Calculated properties

r2SCAN + SOC predicts that CoNi5Pd12 (space group Cmmm) has a spin magnetisation of 0.52 T.
r²SCAN gives the (001) surface of BaMg4Si3 (space group P4/mmm) (ending in half a plane of Ba over Si) an outward displacement of the outermost Ba atoms relative to the slab centre of 0.02 Å.
r²SCAN gives ordered Mg0.4Zn0.4Cd0.2S0.4Te0.6 (space group Cm) an average nearest-neighbor distance around Cd (CN = 4) of 2.645 Å and an average nearest-neighbor distance around Zn (CN = 4) of 2.557 Å.
DD-r2SCANH predicts that V substituting for Ge in MgGeAs2 (space group I-42d) (1 in 8) has a calculated largest eigenvalue gap in the neighborhood of the Fermi level of 0.827 eV, a calculated energy of the lowest unoccupied state relative to the highest occupied state of 0.827 eV, a total magnetic moment per cell of 1 Bohr magnetons and a largest local magnetic moment (spin contribution) of 1.214 Bohr magnetons.
r2SCAN+rVV10 gives C8H12Cl2O4 (space group P21/c) an energy spacing of the two uppermost valence bands of 0.00 eV.
HSE06 + SOC predicts that n-type conduction in potassium calcium fluoride (KCaF3) (space group Pnma) has a Seebeck coefficient at 300 K and a carrier concentration of 1e+18 cm⁻³ of -418 uV/K, a Seebeck coefficient at 300 K and a carrier concentration of 1e+19 cm⁻³ of -226 uV/K and a Seebeck coefficient at 300 K and a carrier concentration of 1e+20 cm⁻³ of -75 uV/K.
r²SCAN gives FeSnRuO6 (space group P42nm) a minimum Ru–O interatomic distance of 1.94 Å, a minimum Fe–O interatomic distance of 1.99 Å and a minimum Sn–O interatomic distance of 2.04 Å.
r²SCAN gives Ti3WN6 (space group P4/nmm) a mass density of 5.85 g/cm3, a cohesive energy of 6.31 eV atom⁻¹ and a density of states at the Fermi energy of 0.25 per eV per atom.